r2SCAN gives InTaO3 (C2/m) a high-frequency relative permittivity of 5.39, an ε_ionic of 35.2, a refraction index of 2.32, a double refraction of 0.212, a normal-incidence reflectance below the band gap of 0.158 and an electronic polarizability volume of 12.1 Å³ per formula unit.